r2SCAN gives PbGe2SiO8 (Cmmm) a cell volume V (24 atoms) of 241.6 Å³. MS0 gives Cs2ZrI6 (Fm-3m) a volume of the conventional unit cell (36 atoms) of 1701 Å³. HSE06 gives Ni8Mg (I4/mmm) a unit cell volume (Z = 2) of 210.8 Å³ and a volume per atom of 11.71 Å³. PBEsol predicts that InAl2NAs2 (P3m1) (remark: doubtful: it relaxed to a cell whose proportions differ from the given one's by over 8%) has a unit cell volume of 120.3 Å³, a number of formula units Z of 1 and a volume per atom of 20.04 Å³.